Calculated properties

[Boltzmann equation in r2SCAN+U] Ni2Ge3O8 (C2/m) (remark: without scattering by spins): ratio of the best direction's lattice thermal conductivity to the worst's at 300 K by the Boltzmann equation in r2SCAN+U = 1.69, lattice thermal conductivity in its worst direction at 300 K by the Boltzmann equation in r2SCAN+U = 13.66 W/(m K), mean lattice thermal conductivity in r2SCAN+U at 300 K = 18.6 W/(m K)